DFT results

[PBE] LaLiO6Ti2 in I-42m, #121: unit cell volume (Z = 2) = 230.2 Å³
[LDA] La4Y2O9 in C2/m: unit cell volume (Z = 2) = 446.2 Å³, volume per atom = 14.87 Å³
[PBEsol] Mn3WP2As2 in Pm: unit cell volume = 107.2 Å³, number of formula units Z = 1
[HISS] AgAu in P21/m, #11: unit cell volume (4 atoms) = 70.39 Å³
[r2SCAN+U] AcCuO6Pu in C2, #5: unit cell volume = 270.4 Å³, number of formula units Z = 2
[PBE] Cs2MgGeS4 in C2: unit cell volume (Z = 2) = 542.9 Å³
[r2SCAN] AlAuNb in I4mm, #107: unit cell volume (Z = 2) = 99.34 Å³, volume per atom = 16.56 Å³
[rVV10] Bi2GeS7Sb2 in P3m1, #156: unit cell volume = 302.0 Å³, number of formula units Z = 1
[r2SCAN+rVV10] ZrP2 in Pnma: unit cell volume = 200.6 Å³, number of atoms in the cell = 12
[PBEsol] Sc4CoAg2Ga in R-3m: unit cell volume (hexagonal axes, 24 atoms) = 429.0 Å³, volume per atom = 17.87 Å³
[r2SCAN] Li2Hg2TeSe in C2/m: unit cell volume = 638.1 Å³, number of formula units Z = 4
[r2SCAN] ZrSiSe (zirconium silicon selenide) in P4/nmm, #129: unit cell volume (Z = 2) = 112.4 Å³, volume per atom = 18.74 Å³
[r2SCAN+U] BaCoSiO4 (barium cobalt orthosilicate) in P63, #173: unit cell volume (14 atoms) = 211.4 Å³
[LDA] CoMo in Pmma, #51: unit cell volume = 48.78 Å³, number of atoms in the cell = 4
[r2SCAN] Br2ClInTl in P1, #1: unit cell volume = 349.6 Å³, number of formula units Z = 2, volume per atom = 34.96 Å³
[r2SCAN0] F5Li4Rb in Cmcm, #63: unit cell volume = 419.6 Å³, number of atoms in the cell = 40, volume per atom = 10.49 Å³
[OFR2] Y4PdZn in P4/mmm: unit cell volume = 152.3 Å³, number of atoms in the cell = 6
[PET-OMat-S (machine-learned potential)] MoN6Ta5 in P-6m2, #187: unit cell volume (Z = 1) = 129.9 Å³, volume per atom = 10.83 Å³
[PBEsol] BaSrZnTeO6 in F-43m: unit cell volume (40 atoms) = 517.0 Å³
[HSE06] O11PbTe5 in C2/c, #15: unit cell volume (Z = 8) = 2279 Å³
[PBEsol] ZrPtSi2 in Pmn21: unit cell volume (Z = 2) = 123.7 Å³
[PET-OMat-S (machine-learned potential)] PbSn2C3 in P3m1: unit cell volume (Z = 1) = 103.4 Å³
[LDA] AuSi3Sr in Fmm2, #42: unit cell volume = 374.2 Å³, number of atoms in the cell = 20, volume per atom = 18.71 Å³
[HSE06] In2RbSe2Tl in P-1, #2: unit cell volume (12 atoms) = 386.4 Å³, volume per atom = 32.20 Å³
[PBEsol] LaNbO4 (lanthanum orthoniobate) in Cmc21, #36: unit cell volume (24 atoms) = 322.5 Å³
[PBEsol+D3(BJ)] PbSnI6 in R3: unit cell volume (hexagonal axes) = 892.2 Å³, number of atoms in the cell = 24
[r2SCAN] Cu2GeHgSSe3 in Cm, #8: unit cell volume (Z = 2) = 357.4 Å³
[HSE12s] CN in Pnnm, #58: unit cell volume = 47.87 Å³, number of atoms in the cell = 8
[HSE06+D3] BiSbTe3 in R3m, #160: unit cell volume (hexagonal axes) = 499.2 Å³, number of formula units Z = 3
[MACE-MPA-0 (machine-learned potential)] SeSn2Te in R-3m, #166: unit cell volume (hexagonal axes) = 360.9 Å³, number of formula units Z = 3
[r2SCAN] modderite (cobalt monoarsenide): unit cell volume (8 atoms) = 105.6 Å³, volume per atom = 13.20 Å³
[r2SCAN+rVV10] Br2I2Se3 in P-1, #2: unit cell volume (14 atoms) = 487.2 Å³